Simulation summary

## ordered Rb$_{0.8}$Li$_{0.2}$Cl in P2/m
r2SCAN+rVV10 results
conventional cell volume (20 atoms): 564.2 Å³

## C$_6$H$_4$ClOTl in I-4
r2SCAN+rVV10 results
conventional cell volume: 1375 Å³
number of atoms in the cell: 104
volume per atom: 13.22 Å³

## Mn$_2$BiAs in P-6m2
GGA-PBEsol results
conventional cell volume: 72.53 Å³
number of formula units Z: 1
volume per atom: 18.13 Å³

## Zr$_3$Mo$_3$C$_2$N$_4$ in P3m1
DFT-LDA results
conventional cell volume: 130.6 Å³
number of atoms in the cell: 12

## Mg$_2$ScTaO$_6$ in R3
MACE-MPA-0 (machine-learned potential) results
conventional cell volume (hexagonal axes): 340.4 Å³
number of atoms in the cell: 30

## NbMo in Cmmm
GGA-PBEsol results
conventional cell volume (Z = 2): 64.94 Å³

## ZrVAl$_2$ in I4/mmm
r2SCAN meta-GGA results
conventional cell volume (8 atoms): 133.5 Å³

## rock-salt InN
GGA-PBE results
conventional cell volume: 104.7 Å³
number of formula units Z: 4

## Ba$_7$Sr(O$_2$)$_8$ in I-42m
PBE0 results
conventional cell volume: 781.4 Å³
number of formula units Z: 2

## TiPtS$_4$ in P2/m
DFT-LDA results
conventional cell volume: 104.9 Å³
number of atoms in the cell: 6
volume per atom: 17.48 Å³

## BaVO3 in Pm-3m
GGA-PBE results
conventional cell volume: 63.16 Å³
number of atoms in the cell: 5

## Ni9GaSi2 in P4/mmm
r2SCAN meta-GGA results
conventional cell volume: 127.4 Å³
number of atoms in the cell: 12

## Sb$_2$SnTe$_4$Se in P1
r2SCAN+D3(BJ) results
conventional cell volume (8 atoms): 291.9 Å³
volume per atom: 36.49 Å³

## K$_2$TaNbO$_6$ in Fm-3m
MACE-MPA-0+D3(BJ) (machine-learned potential) results
conventional cell volume (40 atoms): 519.9 Å³

## Ba$_4$ZnO$_5$ in Imm2
r2SCAN meta-GGA results
conventional cell volume (Z = 2): 382.8 Å³

## KLaHg2O4 in C2/m
r2SCAN meta-GGA results
conventional cell volume: 328.5 Å³
number of formula units Z: 2
volume per atom: 20.53 Å³

## Rh$_2$CuAl$_3$ in Cmmm
HISS results
conventional cell volume (12 atoms): 157.0 Å³

## WSSe in P-3m1
PET-OMat-S+D3(BJ) (machine-learned potential) results
conventional cell volume (Z = 2): 112.8 Å³
volume per atom: 18.80 Å³

## W$_2$AgCuAl$_8$ in P312
r2SCAN meta-GGA results
conventional cell volume: 182.0 Å³
number of atoms in the cell: 12

## Pd$_2$Co$_8$Ni in C2/m
PET-OMat-S (machine-learned potential) results
conventional cell volume (22 atoms): 258.6 Å³
volume per atom: 11.75 Å³

## Sc$_2$BiO$_2$ in I4/mmm
GGA-PBEsol results
conventional cell volume: 167.3 Å³
number of atoms in the cell: 10

## W$_4$Se$_5$STe$_2$ in P1
r2SCAN+D3(BJ) results
conventional cell volume (12 atoms): 258.8 Å³
volume per atom: 21.57 Å³

## Na$_2$TlScCl$_6$ in P4/mmm
r2SCAN meta-GGA results
conventional cell volume (10 atoms): 327.9 Å³

## Tl2SnPbS3 in Cm
PET-MAD-S 1.6 (machine-learned potential) results
conventional cell volume (14 atoms): 396.2 Å³